First-principles data

When Sr3RhTiO7 (space group #107) is calculated with r2SCAN, the energy above the convex hull is 13 meV atom⁻¹, the cohesive energy per atom is 5.67 eV atom⁻¹, the N(E_F) is 0.18 per eV per atom, the γ_band is 5.0 mJ/(mol K²) and the theoretical density is 5.61 g/cc.